Calculated properties

We ran hybrid DFT (HSE06) on CH6N8O5 (space group P21/m) and found that its computed band gap is 4.61 eV.
When hole-type charge carriers in MoP$_4$ (space group No. 15) is calculated with HSE06 with spin–orbit coupling, the Seebeck coefficient at 600 K (doping 1e+18 per cm³) is -27 μV/K, the Seebeck coefficient at 600 K (doping 1e+19 per cm³) is 10 μV/K, the Seebeck coefficient at 600 K (doping 1e+20 per cm³) is 122 μV/K and the Seebeck coefficient at 600 K (doping 1e+21 per cm³) is 45 μV/K.
We ran DFT (r2SCAN) on ScPd$_9$Zn$_2$ (space group No. 123) and found that its absorption of a small sphere in water (400 to 700 nm) is 14 μm²/μm³ and its absorption of a small sphere in water (700 to 1350 nm) is 6.2 μm²/μm³.
We ran DFT (PBEsol) on YbPo (space group No. 225) and found that its formation energy is -1.23 eV per atom.
When BBr2KO3Zn2 (space group R32) is calculated with DFT (r2SCAN), the electrons per atom (filled shells, O 2p) is 5.2, the band centre from the valence band top (filled shells, O 2p) is -3.04 eV, the electrons per atom (filled shells, Br 4p) is 5.7 and the band centre from the valence band top (filled shells, Br 4p) is -0.87 eV.
We ran DFT (r2SCAN) on CuIn$_3$S$_4$ (space group No. 160) and found that its computed band gap is 0.36 eV.
When C$_6$H$_4$O$_2$N$_2$ (space group No. 2) is calculated with r²SCAN+rVV10 shifted to the HSE06 gap, the computed onset above band gap is 0.09 eV, the onset of direct absorption at 10 per μm is 2.89 eV, the direct absorption at 589 nm is 0.00 per μm and the efficiency of an ideal solar cell 0.5 μm thick by direct absorption is 6.3 %.
We ran r²SCAN with spin–orbit coupling on Hf$_4$MnRu$_3$ (space group No. 47) and found that its orbital moments (spins along b, Mn) is -0.002 μB.
When MgHfNiZn (space group No. 216) is calculated with PET-OMat-S (machine-learned potential) (remark: without LO-TO splitting), the highest zone-center phonon is 272 cm⁻¹.
When WMoB (space group No. 69) is calculated with DFT (r2SCAN), the colour CIELAB (L*) is 78, the colour CIELAB (a*) is -1, the colour CIELAB (b*) is 0.00 and the colour CIELAB (C*) is 1.
We ran DFT (r2SCAN) on Sr2Mg6Zn3 (space group P-62m) and found that its plasma frequency is 4.67 eV, its rms Fermi velocity is 5.72 ×10⁵ m/s, its resistivity times mean free path is 14.2 ×10⁻¹⁶ Ω m², its lowest plasma frequency is 3.94 eV, its highest plasma frequency is 5.86 eV and its resistivity times mean free path along best axis is 10.2 ×10⁻¹⁶ Ω m².
When ordered RbTe$_{0.5}$S$_{0.5}$ (space group No. 62) is calculated with r²SCAN+rVV10, the electron density of states mass is 2.3 m_e, the effective density of conduction states at 300 K is 9e+19 per cm³, the distance to the next conduction band is 0.01 eV, the hole mass is 1.8 m_e, the hole density of states mass is 2.4 m_e and the effective density of valence states at 300 K is 9.1e+19 per cm³.